Computed values

r2SCAN+rVV10 gives rhombohedral CrSiTe3 (#148) a vibrational entropy (50 K) of 26.0 J/(mol K), a vibrational entropy (100 K) of 69.5 J/(mol K), a vibrational entropy (200 K) of 135.5 J/(mol K), a vibrational entropy (298 K) of 180.0 J/(mol K), a vibrational entropy (600 K) of 263.5 J/(mol K) and a vibrational entropy (1000 K) of 326.5 J/(mol K).

r2SCAN+rVV10 gives monoclinic Cu2HgSnTe2Se2 (#5) a vibrational entropy (50 K) of 68.0 J/(mol K), a vibrational entropy (100 K) of 152.8 J/(mol K), a vibrational entropy (200 K) of 272.0 J/(mol K), a vibrational entropy (298 K) of 347.2 J/(mol K), a vibrational entropy (600 K) of 484.0 J/(mol K) and a vibrational entropy (1000 K) of 585.6 J/(mol K).